Simulation summary

## cubic yttrium oxide (Y<sub>4</sub>O) (space group Pm-3m), neutral V<sub>Y</sub> (14-fold site), 35-site supercell
TM results
near-Fermi-level density of states (DOS, window half-width ≈ 0.4 eV): 1.166 states/eV per atom

## monoclinic zirconium gallium germanide (Zr<sub>4</sub>GaGe<sub>7</sub>) (space group C2), Pb<sub>Ga</sub>, 1-in-4 replacement
HSE06 results
near-Fermi-level density of states (DOS, window half-width ≈ 0.4 eV): 0.188 states/eV per atom

## trigonal HfWSi<sub>2</sub>C<sub>4</sub> (space group P3m1), ordering with P3m1 symmetry, 30% of pairs unlike
LAK results
near-Fermi-level density of states (DOS, window half-width ≈ 0.4 eV): 0.284 states/eV per atom

## monoclinic gold tin antimonide (Au<sub>4</sub>Sn<sub>2</sub>Sb) (space group P2<sub>1</sub>/m), Ag<sub>Au</sub> (7-fold site), 1-in-16 replacement
r2SCAN results
near-Fermi-level density of states (DOS, window half-width ≈ 0.4 eV): 0.400 states/eV per atom

## orthorhombic intermetallic Sc<sub>6</sub>Ru<sub>5</sub>Fe (space group Immm), neutral Sc<sub>Ru</sub> (site 2 of 3), 24-site supercell
LDA results
near-Fermi-level density of states (DOS, window half-width ≈ 0.4 eV): 0.879 states/eV per atom
spin polarization near the Fermi level: -16.32 %
total spin moment per cell: 0.881 Bohr magnetons
largest local magnetic moment (spin contribution): 0.543 Bohr magnetons

## trigonal nickel gallium germanide (Ni<sub>9</sub>GaGe<sub>2</sub>) (space group P-3m1)
r2SCAN results
near-Fermi-level density of states (DOS, window half-width ≈ 0.4 eV): 0.616 states/eV per atom
spin polarization near the Fermi level: -33.11 %
highest zone-center phonon frequency of the computed cell: 297.9 cm⁻¹
largest local magnetic moment (spin contribution): 0.198 Bohr magnetons
energy relative to the composition-weighted average of Ni<sub>3</sub>Ge and Ni<sub>3</sub>Ga in their Pm-3m forms: -0.745 meV per atom

## μ-Nb<sub>6</sub>Co<sub>7</sub>, +1% [0001] uniaxial strain
PBEsol results
near-Fermi-level density of states (DOS, window half-width ≈ 0.4 eV): 1.295 states/eV per atom
spin polarization near the Fermi level: -0.71 %
E(ε) − E(0): 1.336 meV per atom
uniaxial stress σ (positive in tension): 3.015 GPa

## monoclinic TaNb<sub>3</sub>As<sub>2</sub>P<sub>2</sub> (space group C2), Pb<sub>As</sub> (site 2 of 2), 1-in-8 replacement
r2SCAN results
near-Fermi-level density of states (DOS, window half-width ≈ 0.4 eV): 0.339 states/eV per atom

## hexagonal tantalum niobium carbide (TaNb<sub>5</sub>C<sub>6</sub>) (space group P-6)
PBEsol results
near-Fermi-level density of states (DOS, window half-width ≈ 0.4 eV): 0.557 states/eV per atom
G<sub>VRH</sub>: 87.31 GPa
modulus of elasticity (Hill average): 235.8 GPa
highest zone-center phonon frequency of the computed cell: 783.7 cm⁻¹
ν<sub>H</sub>: 0.350
polycrystalline longitudinal sound velocity: 6.746 km/s

## tetragonal intermetallic Ce<sub>2</sub>PdIn<sub>8</sub> (space group P4/mmm), -1.5% [100] uniaxial strain
r2SCAN results
near-Fermi-level density of states (DOS, window half-width ≈ 0.4 eV): 0.841 states/eV per atom
spin polarization near the Fermi level: 49.31 %
largest local magnetic moment (spin contribution): 0.864 Bohr magnetons

## trigonal cadmium bismuth arsenide (CdBiAs) (space group P3m1)
r²SCAN+SOC results
near-Fermi-level density of states (DOS, window half-width ≈ 0.4 eV): 0.421 states/eV per atom

## cubic Al<sub>4</sub>P<sub>3</sub>N (space group Pm-3m)
LDA results
near-Fermi-level density of states (DOS, window half-width ≈ 0.4 eV): 0.258 states/eV per atom
G<sub>VRH</sub>: 77.14 GPa
modulus of elasticity (Hill average): 192.0 GPa
highest zone-center phonon frequency of the computed cell: 413.0 cm⁻¹
ν<sub>H</sub>: 0.245
polycrystalline longitudinal sound velocity: 8.450 km/s

## AgGaTe2 (space group R3m), S substituting for Te (next to 1 Ag and 3 Ga), 1 in 14
r2SCAN results
near-Fermi-level density of states (DOS, window half-width ≈ 0.4 eV): 0.256 states/eV per atom

## orthorhombic indium niobium hydride (InNbH<sub>5</sub>) (space group Imma)
PBEsol results
near-Fermi-level density of states (DOS, window half-width ≈ 0.4 eV): 0.326 states/eV per atom

## monoclinic In<sub>3</sub>Se<sub>2</sub>S<sub>2</sub> (space group C2/m)
r2SCAN results
near-Fermi-level density of states (DOS, window half-width ≈ 0.4 eV): 0.190 states/eV per atom

## Sc2CrNi9 (space group P4/mmm), +1.5% uniaxial strain along [001]
WC results
near-Fermi-level density of states (DOS, window half-width ≈ 0.4 eV): 0.860 states/eV per atom
spin polarization near the Fermi level: 31.28 %
largest local magnetic moment (spin contribution): 1.143 Bohr magnetons

## cubic intermetallic UAgCu<sub>4</sub> (space group F-43m), Ta<sub>U</sub>, 1-in-4 replacement
MS-B86bl results
remark: not the ground state
near-Fermi-level density of states (DOS, window half-width ≈ 0.4 eV): 0.943 states/eV per atom
spin polarization near the Fermi level: 58.91 %
total spin moment per cell: 5.226 Bohr magnetons
largest local magnetic moment (spin contribution): 1.820 Bohr magnetons

## rhombohedral Hf<sub>2</sub>Zr<sub>2</sub>C<sub>3</sub>O (space group R-3m)
HSEsol results
near-Fermi-level density of states (DOS, window half-width ≈ 0.4 eV): 0.247 states/eV per atom

## orthorhombic intermetallic ScCoPtAg (space group Pmmm)
LDA results
near-Fermi-level density of states (DOS, window half-width ≈ 0.4 eV): 0.894 states/eV per atom
spin polarization near the Fermi level: -66.24 %
largest local magnetic moment (spin contribution): 0.831 Bohr magnetons

## monoclinic intermetallic Ni<sub>6</sub>AuZn<sub>5</sub> (space group P2/m), neutral V<sub>Zn</sub> (next to 2 Au, 8 Ni and 2 Zn), 24-site supercell
PBEsol results
near-Fermi-level density of states (DOS, window half-width ≈ 0.4 eV): 0.636 states/eV per atom

## NbPt2 (space group Immm), Sb substituting for Pt, 1 in 18
HSE06 results
near-Fermi-level density of states (DOS, window half-width ≈ 0.4 eV): 0.380 states/eV per atom

## Ta3CN2 (space group Ima2)
HSE06 results
near-Fermi-level density of states (DOS, window half-width ≈ 0.4 eV): 0.162 states/eV per atom

## hexagonal iron gallium germanide (Fe<sub>6</sub>GaGe) (space group P-6m2), neutral N<sub>i</sub>, 24-site supercell
vdW-DF-cx results
near-Fermi-level density of states (DOS, window half-width ≈ 0.4 eV): 0.882 states/eV per atom
spin polarization near the Fermi level: -28.06 %
total spin moment per cell: 36.13 Bohr magnetons
largest local magnetic moment (spin contribution): 2.246 Bohr magnetons

## tetragonal intermetallic Zr<sub>4</sub>CoRh (space group P4/mmm), superlattice with 1/1 periodicity
LDA results
near-Fermi-level density of states (DOS, window half-width ≈ 0.4 eV): 1.069 states/eV per atom
largest local magnetic moment (spin contribution): 0.000 Bohr magnetons
spin polarization near the Fermi level: -1.68 %